DFT results

Calculations on K3AgMg2Cl9 [C2/m] with r²SCAN+rVV10 yield a mean electron mass of 1.70 electron masses. Calculations on CaTiV₂O₈ [I4̄m2, #119] with MGGAC yield a mean electron mass of 1.20 electron masses. Calculations on KHAs2O6 [P21/c] with r2SCAN yield a mean electron mass of 0.56 electron masses. With r²SCAN+U, we obtain for Ca₂Fe(BO₃)₂ [C2/m, #12] a mean electron mass of 25.00 electron masses. With r2SCAN, we obtain for SnSb4Te7 [P-3m1] (remark: doubtful: the gap is so narrow that the bands may be inverted) a mean electron mass of 0.15 electron masses. Calculations on C₁₀H₂₄Mn₂O₁₄ [P1̄, #2] with r²SCAN+rVV10 yield a mean electron mass of 6.40 electron masses.